First-principles data

1L-α-In2Se3 (tetrahedral In down)/Ru(0001)
functional: r2SCAN+rVV10
remark: the sheet didn't stay whole
unrelaxed W_sep: 2.362 J/m2
interface distance d: 2.237 Å
WF of the contact: 5.170 eV
change in E_vac after adding the 2D layer: 0.136 eV

monolayer ZrS2 on Al(110)
functional: r2SCAN+rVV10
unrelaxed W_sep: 0.942 J/m2
interface distance d: 2.325 Å
WF of the contact: 4.045 eV
change in E_vac after adding the 2D layer: 1.173 eV

1L-GaTe/Mo(110)
functional: r2SCAN+rVV10
unrelaxed W_sep: 1.36 J/m2
interface distance d: 2.55 Å
WF of the contact: 4.62 eV
change in E_vac after adding the 2D layer: -0.412 eV

1L-InSe/TiSe2
functional: r2SCAN+rVV10
unrelaxed W_sep: 0.233 J/m2
interface distance d: 3.402 Å
WF of the contact: 5.513 eV
change in E_vac after adding the 2D layer: -0.124 eV

1L-MoSi2N4/Pd(110)
functional: r2SCAN+rVV10
unrelaxed W_sep: 0.748 J/m2
interface distance d: 2.35 Å
WF of the contact: 4.91 eV
change in E_vac after adding the 2D layer: -0.971 eV

1L-WS2/As(01-12)
functional: r2SCAN+rVV10
unrelaxed W_sep: 0.376 J/m2
interface distance d: 3.259 Å
WF of the contact: 4.578 eV
change in E_vac after adding the 2D layer: -0.109 eV

1L-MoTe2/Nb(110)
functional: r2SCAN+rVV10
unrelaxed W_sep: 1.533 J/m2
interface distance d: 2.61 Å
WF of the contact: 4.669 eV
change in E_vac after adding the 2D layer: -0.408 eV

monolayer GaSe on RuAl(110)
functional: r2SCAN+rVV10
unrelaxed W_sep: 0.980 J/m2
interface distance d: 2.54 Å
WF of the contact: 4.87 eV
change in E_vac after adding the 2D layer: -0.558 eV

monolayer SnO on W(110)
functional: r2SCAN+rVV10
remark: the sheet didn't stay whole
unrelaxed W_sep: 1.81 J/m2
interface distance d: 2.58 Å
WF of the contact: 5.00 eV
change in E_vac after adding the 2D layer: -1.01 eV

monolayer GaTe on AuIn2(111)
functional: r2SCAN+rVV10
unrelaxed W_sep: 0.345 J/m2
interface distance d: 3.031 Å
WF of the contact: 4.223 eV
change in E_vac after adding the 2D layer: -0.132 eV

1L-WSi2N4/RhTe2
functional: r2SCAN+rVV10
unrelaxed W_sep: 0.286 J/m2
interface distance d: 3.523 Å
WF of the contact: 5.190 eV
change in E_vac after adding the 2D layer: -0.298 eV

1L-InSe/Rh(110)
functional: r2SCAN+rVV10
remark: the sheet didn't stay whole
unrelaxed W_sep: 2.026 J/m2
interface distance d: 2.01 Å
WF of the contact: 4.561 eV

1L-MoTe2/TiN(100)
functional: r2SCAN+rVV10
unrelaxed W_sep: 0.812 J/m2
interface distance d: 3.04 Å
WF of the contact: 2.86 eV
change in E_vac after adding the 2D layer: 1.02 eV

1L-PtTe2/Pt(100)
functional: r2SCAN+rVV10
remark: the sheet didn't stay whole
unrelaxed W_sep: 2.16 J/m2
interface distance d: 2.23 Å
WF of the contact: 5.80 eV
change in E_vac after adding the 2D layer: -1.06 eV

1L-WS2/Cd(0001)
functional: r2SCAN+rVV10
unrelaxed W_sep: 0.451 J/m2
interface distance d: 3.22 Å
WF of the contact: 3.83 eV
change in E_vac after adding the 2D layer: 0.336 eV